With r²SCAN+U, we obtain for BaCaFeF7 (P2/c) a band-gap shift per unit pressure of -10.5 meV/GPa, a calculated hydrostatic deformation potential of the gap (dE_g/dlnV) of 0.67 eV, a calculated direct-gap volume deformation potential a$_{V}$ of 0.67 eV, a log-log slope of magnetic moment versus volume of 0.00 and a bulk modulus −V(∂P/∂V) of 63.5 GPa.
With TM, we obtain for In substituting for Sb (next to 3 Cr and 3 Fe) in CrFe3Sb4 (P-3m1) (1 in 16) (remark: doubtful: it includes the strain energy of another functional's geometry) a substitution energy E$_{sub}$ of 0.08 eV.